{"compound": "(010)-oriented Y3CoTe surface", "space_group": "#11", "system": "5.8 Å thick layer", "method": "PBEsol+DMFT", "electronic specific-heat coefficient γ [mJ/(mol K²)]": 17.640}
{"compound": "CaNi3Si2", "space_group": "#191", "method": "r2SCAN", "E_above_hull [meV per atom]": 21, "atomisation energy per atom [eV atom⁻¹]": 4.82, "DOS at the Fermi level [per eV per atom]": 0.66, "bare electronic specific heat coefficient γ [mJ/(mol K²)]": 9.30, "ρ_calc [g/cm³]": 5.46}